Compound, Symmetry, Method, Largest atomic moment [μB], Magnetisation [T], Size of the spin polarisation at Fermi level [%], Lead of parallel spins over the best other order [meV per magnetic atom]
Cr2VO6 (chromium vanadium oxide), Cm, r2SCAN+U, 2.14, 0.67, 100, 20